Calculated properties

According to r2SCAN meta-GGA, Sr2Os3B5 in C2, no. 5 has an E_above_hull of 0.0 meV per atom, an energy of cohesion of 6.27 eV atom⁻¹, a DOS at EF of 0.34 per eV per atom, a γ_band of 7.9 mJ/(mol K²), a density of 9.08 g cm⁻³ and a formation energy with SOC of -0.372 eV atom⁻¹. According to r2SCAN meta-GGA, Y5RuIn4 in P4/mmm, no. 123 has an E_above_hull of 19 meV per atom, an energy of cohesion of 4.23 eV atom⁻¹, a DOS at EF of 0.45 per eV per atom, a γ_band of 10.6 mJ/(mol K²) and a density of 6.65 g cm⁻³. At the PBEsol+DMFT level, La2NiZnB in P4/mmm shows a coefficient of the T-linear term in the electronic heat capacity of 10.880 mJ/(mol K²). At the PBEsol+DMFT level, NiPdSi4 in P4/mmm, no. 123 shows a coefficient of the T-linear term in the electronic heat capacity of 4.506 mJ/(mol K²). According to r2SCAN meta-GGA, ordered Sn0.25Ge0.25Si0.5 in I-42d, no. 122 has a lattice vibrational entropy at 50 K of 2.9 J/(mol K), a lattice vibrational entropy at 100 K of 8.7 J/(mol K), a lattice vibrational entropy at 200 K of 19.4 J/(mol K), a lattice vibrational entropy at 298 K of 27.6 J/(mol K), a lattice vibrational entropy at 600 K of 43.9 J/(mol K) and a lattice vibrational entropy at 1000 K of 56.3 J/(mol K). At the r2SCAN meta-GGA level, Sc3Ni4Sn4 in Immm, no. 71 shows an E_above_hull of 152 meV per atom, an energy of cohesion of 4.40 eV atom⁻¹, a DOS at EF of 0.57 per eV per atom, a γ_band of 14.9 mJ/(mol K²), a density of 7.08 g cm⁻³ and a formation energy with SOC of -0.425 eV atom⁻¹. According to PBEsol+DMFT, Zr3PdNi3Bi4 in Pm has a coefficient of the T-linear term in the electronic heat capacity of 14.84 mJ/(mol K²). At the r2SCAN meta-GGA level, Ni2Al3 with 3 of 8 Ni atoms replaced by Zn and 6 of 12 Al atoms by Sb (remark: it fails the test of stability) shows a volumetric change from elements to compound of -3.85 %, a heat of formation of -0.124 eV/atom and an energy above the convex hull of competing phases of 0.26 eV/atom. According to PBEsol+DMFT, the (110) surface plane of TiAuAl in F-43m, no. 216 (6.4 Å thin film) has a coefficient of the T-linear term in the electronic heat capacity of 6.405 mJ/(mol K²). According to r2SCAN meta-GGA, AgBiZrS4 in Imma, no. 74 has a molar heat capacity at constant volume at 50 K of 57.4 J/(mol K), a molar heat capacity at constant volume at 100 K of 107.8 J/(mol K), a molar heat capacity at constant volume at 200 K of 150.5 J/(mol K), a molar heat capacity at constant volume at 298 K of 162.4 J/(mol K), a molar heat capacity at constant volume at 600 K of 171.5 J/(mol K) and a molar heat capacity at constant volume at 1000 K of 173.6 J/(mol K). At the r2SCAN meta-GGA level, Mg2RhGa3 in P6_3/mmc, no. 194 shows an E_above_hull of 8 meV per atom, an energy of cohesion of 3.33 eV atom⁻¹, a DOS at EF of 0.35 per eV per atom, a γ_band of 4.98 mJ/(mol K²) and a density of 6.10 g cm⁻³. According to r2SCAN+rVV10, K3Ag2PdBr9 in P-3m1, no. 164 has an E_above_hull of 22 meV per atom, an energy of cohesion of 2.82 eV atom⁻¹, a DOS at EF of 0.21 per eV per atom, a γ_band of 7.5 mJ/(mol K²) and a density of 4.39 g cm⁻³. According to PBEsol+DMFT, the (100) surface plane of VW in Cmmm, no. 65 (10.7 Å thin film) has a coefficient of the T-linear term in the electronic heat capacity of 14.634 mJ/(mol K²). At the PBEsol+DMFT level, Co3Ni in P-6m2, no. 187 (+1% equibiaxial strain in (0001), other strain components zero) shows a coefficient of the T-linear term in the electronic heat capacity of 58.80 mJ/(mol K²). At the DFT (PBEsol) level, Rh3Cu in P4/mmm shows a min. optical phonon freq. at Γ (imag. as negative) of 134.9 cm-1, an average linear thermal expansion coefficient at room temperature of 8.617 ×10⁻⁶ K⁻¹, a Grüneisen parameter at room temperature of 2.110, a constant-pressure heat capacity at room temperature of 98.16 J/(mol K) and an absolute entropy at 298.15 K of 124.20 J/(mol K). At the r2SCAN meta-GGA level, Bi4O7 in P-1 shows a lattice vibrational entropy at 50 K of 41 J/(mol K), a lattice vibrational entropy at 100 K of 107 J/(mol K), a lattice vibrational entropy at 200 K of 220 J/(mol K), a lattice vibrational entropy at 298 K of 307 J/(mol K), a lattice vibrational entropy at 600 K of 482 J/(mol K) and a lattice vibrational entropy at 1000 K of 617 J/(mol K). At the r2SCAN meta-GGA level, Zr4Cu3 in I4/mmm shows an E_above_hull of 30 meV per atom, an energy of cohesion of 5.04 eV atom⁻¹, a DOS at EF of 0.65 per eV per atom, a γ_band of 10.78 mJ/(mol K²) and a density of 7.25 g cm⁻³. At the r2SCAN meta-GGA level, Sr3Pt7Au2 in R-3m, no. 166 shows an E_above_hull of 0.0 meV per atom, an energy of cohesion of 5.11 eV atom⁻¹, a DOS at EF of 0.56 per eV per atom, a γ_band of 16.0 mJ/(mol K²), a density of 14.16 g cm⁻³ and a formation energy with SOC of -0.746 eV atom⁻¹. According to r2SCAN meta-GGA, CuScSeS in C2/m has a lattice vibrational entropy at 50 K of 12.0 J/(mol K), a lattice vibrational entropy at 100 K of 41.2 J/(mol K), a lattice vibrational entropy at 200 K of 92.4 J/(mol K), a lattice vibrational entropy at 298 K of 128.0 J/(mol K), a lattice vibrational entropy at 600 K of 194.8 J/(mol K) and a lattice vibrational entropy at 1000 K of 245.2 J/(mol K). According to harmonic phonons in HSE06 (as a correction to r2SCAN's), half-Heusler LiZnAs in F-43m has a HSE06 vibrational entropy S_vib at 298 K of 88.8 J/(mol K), a harmonic vibrational specific heat Cv at T = 298 K calculated with HSE06 of 68.1 J/(mol K), a HSE06 ratio of the top to the bottom of the first phonon gap (1 if gapless) of 1.04, a HSE06 highest zone-center phonon frequency without the non-analytical correction of 326 cm-1, a wavenumber of the largest imaginary mode at the HSE06 level (written as negative, 0 if absent) of 0 cm-1 and a lowest HSE06 optical phonon frequency at Γ (negative if imaginary) of 180 cm-1. According to PBEsol+DMFT, PdCu2Te6 in P-31m (+1.5% biaxial strain in the (0001) plane) has a coefficient of the T-linear term in the electronic heat capacity of 10.629 mJ/(mol K²). According to r2SCAN+rVV10, RbCu2OsCl8 in P-1, no. 2 has an E_above_hull of 49 meV per atom, an energy of cohesion of 3.34 eV atom⁻¹, a DOS at EF of 0.16 per eV per atom, a γ_band of 4.6 mJ/(mol K²), a density of 3.79 g cm⁻³ and a formation energy with SOC of -0.996 eV atom⁻¹. At the r2SCAN meta-GGA level, MoIr5 in Cmmm shows an E_above_hull of 17 meV per atom, an energy of cohesion of 7.10 eV atom⁻¹, a DOS at EF of 0.66 per eV per atom, a γ_band of 9.24 mJ/(mol K²), a density of 20.36 g cm⁻³ and a formation energy with SOC of -0.221 eV atom⁻¹. At the r2SCAN meta-GGA level, LiLa2Ge4Si2 in Cmmm, no. 65 shows an E_above_hull of 185 meV per atom, an energy of cohesion of 4.23 eV atom⁻¹, a DOS at EF of 0.27 per eV per atom, a γ_band of 5.76 mJ/(mol K²) and a density of 5.44 g cm⁻³. At the r2SCAN meta-GGA level, tetragonal molybdenum disilicide (MoSi2) shows an E_above_hull of 0.0 meV per atom, an energy of cohesion of 5.46 eV atom⁻¹, a DOS at EF of 0.07 per eV per atom, a γ_band of 0.48 mJ/(mol K²) and a density of 6.30 g cm⁻³. Experimentally, MoSi2 (I4/mmm) has a Sommerfeld coefficient of 0.57 mJ/(mol K²) (low-temperature specific heat) and a density of 6.24 g/cm³ (tetragonal, X-ray density). At the PBEsol+DMFT level, the (110) surface plane of CrCo5Al4 in P4/mmm, no. 123 (4.0 Å thin film) shows a coefficient of the T-linear term in the electronic heat capacity of 52.82 mJ/(mol K²). According to r2SCAN meta-GGA, Sc4Cu3Zn in Pmmm, no. 47 has an E_above_hull of 5 meV per atom, an energy of cohesion of 3.96 eV atom⁻¹, a DOS at EF of 0.66 per eV per atom, a γ_band of 12.40 mJ/(mol K²) and a density of 5.22 g cm⁻³. According to r2SCAN+U, Sr2YbCu2O4Cl2 in I4/mmm has an E_above_hull of 75 meV per atom, a DOS at EF of 0.52 per eV per atom, a γ_band of 13.4 mJ/(mol K²), a density of 5.95 g cm⁻³ and a formation energy with SOC of -2.353 eV atom⁻¹. At the r2SCAN meta-GGA level, SrCaLa2In4 in R-3m, no. 166 shows an E_above_hull of 26 meV per atom, an energy of cohesion of 3.26 eV atom⁻¹, a DOS at EF of 0.60 per eV per atom, a γ_band of 11.36 mJ/(mol K²) and a density of 5.80 g cm⁻³. According to r2SCAN meta-GGA, ZrIr2 in Fd-3m has an E_above_hull of 117 meV per atom, an energy of cohesion of 7.39 eV atom⁻¹, a DOS at EF of 0.88 per eV per atom, a γ_band of 6.24 mJ/(mol K²), a density of 15.69 g cm⁻³ and a formation energy with SOC of -0.759 eV atom⁻¹. At the r2SCAN meta-GGA level, InAl7N8 in Cm shows a lattice vibrational entropy at 50 K of 5 J/(mol K), a lattice vibrational entropy at 100 K of 27 J/(mol K), a lattice vibrational entropy at 200 K of 101 J/(mol K), a lattice vibrational entropy at 298 K of 182 J/(mol K), a lattice vibrational entropy at 600 K of 397 J/(mol K) and a lattice vibrational entropy at 1000 K of 584 J/(mol K). At the PBEsol+DMFT level, HfZrCoNi in Amm2, no. 38 (under biaxial strain of -2% in the (001) plane) shows a coefficient of the T-linear term in the electronic heat capacity of 8.120 mJ/(mol K²).